First-principles data

Formula; Symmetry; System; Theory; AMSET input longitudinal modulus [GPa]
Hf2ZrN4; Cmcm; -; strained cells' stresses (r2SCAN); 431
Cd3O2S; Cc; -; strained cells' stresses (r2SCAN); 109
OsSbTe; P21/c; -; strained cells' stresses (r2SCAN+rVV10); 260
ZrPtSn intermetallic; F-43m; temperature: 300, bands: hse06, carriers: holes, doping: 19; strained cells' stresses (r2SCAN); 240